DFT-r2SCAN gives NbMn$_2$Ni$_9$ (P4/mmm) an intensity reflection coefficient at 450 nm of 62 %, an intensity reflection coefficient at 550 nm of 62 %, an intensity reflection coefficient at 633 nm of 60 % and an intensity reflection coefficient at 650 nm of 59 %. DFT-r2SCAN predicts that Mn2RhPt (I4/mmm) has an intensity reflection coefficient at 450 nm of 64 %, an intensity reflection coefficient at 550 nm of 65 %, an intensity reflection coefficient at 633 nm of 60 % and an intensity reflection coefficient at 650 nm of 59 %. DFT-r2SCAN predicts that Ba2PdGa7 (P-4m2) has an intensity reflection coefficient at 450 nm of 58 %, an intensity reflection coefficient at 550 nm of 60 %, an intensity reflection coefficient at 633 nm of 60 % and an intensity reflection coefficient at 650 nm of 60 %. DFT-r2SCAN gives PtGeBi (P213) an intensity reflection coefficient at 450 nm of 65 %, an intensity reflection coefficient at 550 nm of 60 %, an intensity reflection coefficient at 633 nm of 60 % and an intensity reflection coefficient at 650 nm of 60 %. DFT-r2SCAN predicts that Zr3Ru5B2 (P4/mbm) has an intensity reflection coefficient at 450 nm of 56 %, an intensity reflection coefficient at 550 nm of 53 %, an intensity reflection coefficient at 633 nm of 50 % and an intensity reflection coefficient at 650 nm of 49 %. r²SCAN+rVV10 predicts that YFe (P6$_3$/mmc) has an intensity reflection coefficient at 450 nm of 48 %, an intensity reflection coefficient at 550 nm of 47 %, an intensity reflection coefficient at 633 nm of 50 % and an intensity reflection coefficient at 650 nm of 51 %. DFT-r2SCAN predicts that Ba$_3$Au$_3$Zn$_8$ (Immm) has an intensity reflection coefficient at 450 nm of 50 %, an intensity reflection coefficient at 550 nm of 51 %, an intensity reflection coefficient at 633 nm of 57 % and an intensity reflection coefficient at 650 nm of 57 %. r²SCAN+rVV10 gives AuTe2I (Pmma) an intensity reflection coefficient at 450 nm of 41 %, an intensity reflection coefficient at 550 nm of 49 %, an intensity reflection coefficient at 633 nm of 52 % and an intensity reflection coefficient at 650 nm of 53 %. DFT-r2SCAN gives Mg$_3$IrGa$_3$ (C2/m) an intensity reflection coefficient at 450 nm of 59 %, an intensity reflection coefficient at 550 nm of 60 %, an intensity reflection coefficient at 633 nm of 65 % and an intensity reflection coefficient at 650 nm of 66 %. r²SCAN+rVV10 gives LaSn$_2$S$_4$ (Cmcm) an intensity reflection coefficient at 450 nm of 41 %, an intensity reflection coefficient at 550 nm of 39 %, an intensity reflection coefficient at 633 nm of 34 % and an intensity reflection coefficient at 650 nm of 34 %. DFT-r2SCAN predicts that ScMg2Sb (P4/mmm) has an intensity reflection coefficient at 450 nm of 45 %, an intensity reflection coefficient at 550 nm of 47 %, an intensity reflection coefficient at 633 nm of 42 % and an intensity reflection coefficient at 650 nm of 42 %. DFT-r2SCAN predicts that Sr$_3$LaPd$_4$ (P4/mmm) has an intensity reflection coefficient at 450 nm of 45 %, an intensity reflection coefficient at 550 nm of 54 %, an intensity reflection coefficient at 633 nm of 58 % and an intensity reflection coefficient at 650 nm of 58 %. DFT-r2SCAN predicts that Ho$_2$Al$_3$Si$_2$ (C2/m) has an intensity reflection coefficient at 450 nm of 58 %, an intensity reflection coefficient at 550 nm of 57 %, an intensity reflection coefficient at 633 nm of 57 % and an intensity reflection coefficient at 650 nm of 57 %. DFT-r2SCAN predicts that Zr$_2$CuAu$_3$Al$_2$ (P3m1) has an intensity reflection coefficient at 450 nm of 49 %, an intensity reflection coefficient at 550 nm of 49 %, an intensity reflection coefficient at 633 nm of 49 % and an intensity reflection coefficient at 650 nm of 49 %. DFT-r2SCAN gives Ni7Al (Fm-3m) an intensity reflection coefficient at 450 nm of 62 %, an intensity reflection coefficient at 550 nm of 60 %, an intensity reflection coefficient at 633 nm of 65 % and an intensity reflection coefficient at 650 nm of 66 %. DFT-r2SCAN gives RbPdH3 (P63/mmc) an intensity reflection coefficient at 450 nm of 39 %, an intensity reflection coefficient at 550 nm of 39 %, an intensity reflection coefficient at 633 nm of 39 % and an intensity reflection coefficient at 650 nm of 38 %.